Crystal; Symmetry; Method; Result
Ca8N; Fm-3m; r²SCAN; "interband contribution to ε2 at 0.5 eV 76; interband contribution to ε2 at 0.75 eV 46; interband contribution to ε2 at 1 eV 15; interband contribution to ε2 at 1.25 eV 8.8; interband contribution to ε2 at 1.5 eV 8.2; interband contribution to ε2 at 2 eV 4.3"
Al8C3N4; R-3m; r²SCAN; "interband contribution to ε2 at 0.5 eV 4.9; interband contribution to ε2 at 0.75 eV 1.9; interband contribution to ε2 at 1 eV 0.30; interband contribution to ε2 at 1.25 eV 0.09; interband contribution to ε2 at 1.5 eV 0.06; interband contribution to ε2 at 2 eV 0.12"
NbRhIr4; Cmmm; r²SCAN; "interband contribution to ε2 at 3 eV 29; interband contribution to ε2 at 5 eV 9.7"
Y2Ir4GaGe3; P-4m2; r²SCAN; "interband contribution to ε2 at 0.5 eV 45; interband contribution to ε2 at 0.75 eV 33; interband contribution to ε2 at 1 eV 37; interband contribution to ε2 at 1.25 eV 20; interband contribution to ε2 at 1.5 eV 22; interband contribution to ε2 at 2 eV 15"
Nb2PdSi2; C2/m; r²SCAN; "interband contribution to ε2 at 0.5 eV 66; interband contribution to ε2 at 0.75 eV 48; interband contribution to ε2 at 1 eV 37; interband contribution to ε2 at 1.25 eV 29; interband contribution to ε2 at 1.5 eV 28; interband contribution to ε2 at 2 eV 22"
La8PtGa2; C2/m; r²SCAN; "interband contribution to ε2 at 0.5 eV 94; interband contribution to ε2 at 0.75 eV 61; interband contribution to ε2 at 1 eV 45; interband contribution to ε2 at 1.25 eV 40; interband contribution to ε2 at 1.5 eV 33; interband contribution to ε2 at 2 eV 24"
TiRuGa; I4mm; r²SCAN; "interband contribution to ε2 at 0.5 eV 28; interband contribution to ε2 at 0.75 eV 28; interband contribution to ε2 at 1 eV 17; interband contribution to ε2 at 1.25 eV 15; interband contribution to ε2 at 1.5 eV 21; interband contribution to ε2 at 2 eV 19"
Sc3Zn2Al2; C2/m; r²SCAN; "interband contribution to ε2 at 3 eV 14; interband contribution to ε2 at 5 eV 8.0"
Ca4YAg5; P4/mmm; r²SCAN; "interband contribution to ε2 at 3 eV 4.0; interband contribution to ε2 at 5 eV 3.0"
IrCu8; I4/mmm; r²SCAN; "interband contribution to ε2 at 0.5 eV 41; interband contribution to ε2 at 0.75 eV 41; interband contribution to ε2 at 1 eV 43; interband contribution to ε2 at 1.25 eV 36; interband contribution to ε2 at 1.5 eV 33; interband contribution to ε2 at 2 eV 19"
ThCr2Si2-type YbIr2Si2; -; r²SCAN; "interband contribution to ε2 at 3 eV 9.5; interband contribution to ε2 at 5 eV 8.3"
Y6SnSb2Te3; C2/m; r2SCAN+rVV10; "interband contribution to ε2 at 3 eV 8.6; interband contribution to ε2 at 5 eV 9.4"
Zr6AlTe2; P-62m; r²SCAN; "interband contribution to ε2 at 3 eV 16; interband contribution to ε2 at 5 eV 9.7"
Ba3Pd4Cu4; I-43m; r²SCAN; "interband contribution to ε2 at 0.5 eV 12; interband contribution to ε2 at 0.75 eV 23; interband contribution to ε2 at 1 eV 33; interband contribution to ε2 at 1.25 eV 34; interband contribution to ε2 at 1.5 eV 29; interband contribution to ε2 at 2 eV 20"
TiGaSb; P4/nmm; r²SCAN; "interband contribution to ε2 at 0.5 eV 59; interband contribution to ε2 at 0.75 eV 35; interband contribution to ε2 at 1 eV 25; interband contribution to ε2 at 1.25 eV 24; interband contribution to ε2 at 1.5 eV 18; interband contribution to ε2 at 2 eV 16"
Ti3MoGa; Cmcm; r²SCAN; "interband contribution to ε2 at 0.5 eV 69; interband contribution to ε2 at 0.75 eV 55; interband contribution to ε2 at 1 eV 43; interband contribution to ε2 at 1.25 eV 42; interband contribution to ε2 at 1.5 eV 39; interband contribution to ε2 at 2 eV 29"